Simulation summary

tetragonal Al6 Co6 Nb2 Ta1 W1 [No. 107] by PBEsol → cell volume 432.4 Å³, number of formula units Z 2
Pr32RuBi15Sb15Te [Pm-3m] by r2SCAN+rVV10 → cell volume 2152 Å³, number of atoms in the cell 64
tetragonal Ni1 Pt2 Ti1 [No. 139] by r2SCAN → cell volume (Z = 2) 111.8 Å³
monoclinic Hf3 S2 Se2 Te2 [No. 12] by rev-vdW-DF2 → cell volume 483.5 Å³, number of formula units Z 2